1. Hf5Co intermetallic (P4/mmm): HISS volume of the conventional unit cell (6 atoms) 121.6 Å³
2. NaMgH3 (R-3c): r2SCAN unit-cell volume (hexagonal axes, 30 atoms) 330.9 Å³
3. K2MnSn2O6 (potassium manganese tin oxide) (C222_1): PBE+U unit cell volume 865.0 Å³, number of formula units Z 4, volume per atom 19.66 Å³
4. In2Hf4N3 (indium hafnium nitride) (R-3m): r2SCAN volume of the unit cell (hexagonal axes, 27 atoms) 417.1 Å³
5. YHS (P6_3/mmc): HSEsol unit cell volume 87.78 Å³, number of atoms in the cell 6, volume per atom 14.63 Å³
6. HfZr2C3 (hafnium zirconium carbide) (I4/mmm): PBEsol volume of the unit cell (Z = 2) 150.8 Å³
7. Mg3Si4O10(O2) (Cc): r2SCAN+rVV10 unit cell volume (Z = 4) 913.5 Å³
8. Li5V2Mo3O10 (lithium vanadium molybdenum oxide) (C2/m): r2SCAN+U+rVV10 unit cell volume (Z = 2) 382.0 Å³, volume per atom 9.550 Å³